DFT results

## Sr4Bi2O in I4mm
r2SCAN+rVV10 results
volume of the unit cell: 438.1 Å³
number of atoms in the cell: 14
volume per atom: 31.29 Å³

## LiCrGe2O6 in P21/c
r2SCAN+U results
volume of the unit cell: 434.0 Å³
number of formula units Z: 4

## B2 RhHf
vdW-DF3-opt2 results
volume of the unit cell: 34.14 Å³
number of formula units Z: 1
volume per atom: 17.07 Å³

## La2NSeF in C2/m
AM05 results
volume of the unit cell: 438.5 Å³
number of atoms in the cell: 20